DFT results

compound & space group & system & method & remark & result & measured \\
\hline
AgInBr4 & I-4 & at 3 GPa & HISS+SOC & - & lowest q = 0 optical phonon frequency ν_opt (minus sign if imaginary) 36.81 1/cm & - \\
Na2TlNbO4 & I-42m & -3% biaxial strain in the (001) plane, other dimensions held & r2SCAN+D3(BJ) & - & lowest q = 0 optical phonon frequency ν_opt (minus sign if imaginary) 35.52 1/cm; average high-frequency dielectric constant 3.827; static refractive index n(0) averaged over directions 1.956; Δn (n_e − n_o) -0.036 & - \\
RbBTiO4 & F-43m & - & r2SCAN & - & lowest q = 0 optical phonon frequency ν_opt (minus sign if imaginary) 71.17 1/cm; isotropic average of the lattice thermal conductivity tensor at 300 K 3.784 W m⁻¹ K⁻¹; directionally averaged lattice thermal conductivity at 300 K without isotope scattering 3.800 W m⁻¹ K⁻¹ & - \\
Mo3Rh & Immm & - & PBEsol & - & lowest q = 0 optical phonon frequency ν_opt (minus sign if imaginary) 97.55 1/cm & - \\
SrSnSe2 & R-3m & - & PET-OMat-S (machine-learned potential) & - & lowest q = 0 optical phonon frequency ν_opt (minus sign if imaginary) 46.14 1/cm & - \\
W3MoS5Se3 & P3m1 & - & CHGNet 0.3.0+D3(BJ) (machine-learned potential) & - & lowest q = 0 optical phonon frequency ν_opt (minus sign if imaginary) 12.43 1/cm & - \\
Sc2Ru4BCSi2 & Amm2 & - & HSE06 & - & lowest q = 0 optical phonon frequency ν_opt (minus sign if imaginary) 68.01 1/cm & - \\
CoAl2 & Cmcm & - & PET-OMat-S (machine-learned potential) & - & lowest q = 0 optical phonon frequency ν_opt (minus sign if imaginary) 144.7 1/cm & - \\
Ru2AlSi & Fm-3m & +0.5% uniaxial strain along [110] & PBEsol & - & lowest q = 0 optical phonon frequency ν_opt (minus sign if imaginary) 190.4 1/cm & - \\
CoCrF6 & R-3 & - & PBEsol & not the ground state & lowest q = 0 optical phonon frequency ν_opt (minus sign if imaginary) 117.4 1/cm & - \\
SnCd3SSe3 & R3m & - & SevenNet-l3i5 (machine-learned potential) & - & lowest q = 0 optical phonon frequency ν_opt (minus sign if imaginary) 17.17 1/cm & - \\
La3P2S & Immm & - & MACE-MPA-0 (machine-learned potential) & - & lowest q = 0 optical phonon frequency ν_opt (minus sign if imaginary) 86.33 1/cm & - \\
IrCuIn4 & P4/mmm & - & PET-OMAD-S (machine-learned potential) & - & lowest q = 0 optical phonon frequency ν_opt (minus sign if imaginary) 79.28 1/cm & - \\
SO3 & P21/c & - & HSE06+D3(BJ) & - & lowest q = 0 optical phonon frequency ν_opt (minus sign if imaginary) 41.66 1/cm & - \\
RbPtO6Br & P312 & - & r2SCAN & - & lowest q = 0 optical phonon frequency ν_opt (minus sign if imaginary) 67.48 1/cm; average high-frequency dielectric constant 4.572; static refractive index n(0) averaged over directions 2.138 & - \\
GaAl3As2PSb & Pm & -1% biaxial strain in the (001) plane & PET-OMAD-S (machine-learned potential) & - & lowest q = 0 optical phonon frequency ν_opt (minus sign if imaginary) 47.41 1/cm & - \\
chalcopyrite CdGeAs2 & - & +1.5% uniaxial strain along [110] & r2SCAN & - & lowest q = 0 optical phonon frequency ν_opt (minus sign if imaginary) 47.04 1/cm & - \\
V2MoCr & F-43m & +3% biaxial strain in the (001) plane, other dimensions held & PET-OMat-S (machine-learned potential) & - & lowest q = 0 optical phonon frequency ν_opt (minus sign if imaginary) 202.4 1/cm & - \\
beta-BeO & - & +1.5% biaxial strain in the (110) plane & r2SCAN+D3(BJ) & - & lowest q = 0 optical phonon frequency ν_opt (minus sign if imaginary) 191.2 1/cm; average high-frequency dielectric constant 2.883; static refractive index n(0) averaged over directions 1.698 & unstrained BeO (hexagonal, P63mc): refractive index 1.719 (293 K); unstrained BeO (wurtzite, P63mc): electronic permittivity 2.95 \\
ZnGa2SiAs4 & I-42m & +2% biaxial strain in the (100) plane & HISS & - & lowest q = 0 optical phonon frequency ν_opt (minus sign if imaginary) 89.51 1/cm & - \\
Y2In2AlN5 & R-3m & +4.5% shear strain between [0001] and [11-20] & PBEsol & - & lowest q = 0 optical phonon frequency ν_opt (minus sign if imaginary) 73.76 1/cm; average high-frequency dielectric constant 8.928; static refractive index n(0) averaged over directions 2.988 & - \\
Ni4Sn5Ge3 & P-43m & +2.4% uniaxial strain along [001] & PET-OMat-S (machine-learned potential) & - & lowest q = 0 optical phonon frequency ν_opt (minus sign if imaginary) 37.06 1/cm & - \\
Pt4NiHg & P4/mmm & - & LDA & - & lowest q = 0 optical phonon frequency ν_opt (minus sign if imaginary) 52.69 1/cm & - \\
GaAlB2P4 & Pm & - & BLYP & - & lowest q = 0 optical phonon frequency ν_opt (minus sign if imaginary) 102.4 1/cm & - \\
Cd3Zn3SSe5 & P3m1 & - & Stillinger-Weber (force field) & - & lowest q = 0 optical phonon frequency ν_opt (minus sign if imaginary) 33.97 1/cm & - \\
In2Ga2SbAs3 & P3m1 & - & PET-OMat-S (machine-learned potential) & - & lowest q = 0 optical phonon frequency ν_opt (minus sign if imaginary) 30.91 1/cm; isotropic average of the lattice thermal conductivity tensor at 300 K 11.20 W m⁻¹ K⁻¹; basal-plane (⊥ c) lattice thermal conductivity at T = 300 K 12.12 W m⁻¹ K⁻¹; κ_ph ∥ c at 300 K 9.367 W m⁻¹ K⁻¹; directionally averaged lattice thermal conductivity at 300 K without isotope scattering 11.27 W m⁻¹ K⁻¹ & - \\
Zr2Ni2Sn & Cmmm & - & HSE06 & - & lowest q = 0 optical phonon frequency ν_opt (minus sign if imaginary) 91.86 1/cm & - \\
MgZn2Sn2Se5 & R3m & - & PBEsol & - & lowest q = 0 optical phonon frequency ν_opt (minus sign if imaginary) 18.91 1/cm & - \\
Sn3Ge4C & P3m1 & - & PBEsol & - & lowest q = 0 optical phonon frequency ν_opt (minus sign if imaginary) 31.27 1/cm & - \\
SnGe5C2 & Cmm2 & at 8 GPa & GFN1-xTB (tight binding) & doubtful: it relaxed to a cell whose proportions differ from the given one's by over 8% & lowest q = 0 optical phonon frequency ν_opt (minus sign if imaginary) 51.26 1/cm & - \\
PtSSe & P3m1 & - & r2SCAN+D3(BJ) & - & lowest q = 0 optical phonon frequency ν_opt (minus sign if imaginary) 23.42 1/cm & - \\
Co2AlSi & Fm-3m & +0.8% biaxial strain in the (110) plane & HISS & - & lowest q = 0 optical phonon frequency ν_opt (minus sign if imaginary) 259.6 1/cm & - \\